Simulation summary

Formula & Space group & Functional & Unit cell volume (hexagonal axes, 21 atoms) [Å³] \\
\hline
CaGa2Si2As2 & R-3m & r2SCAN+rVV10 & 458.4 \\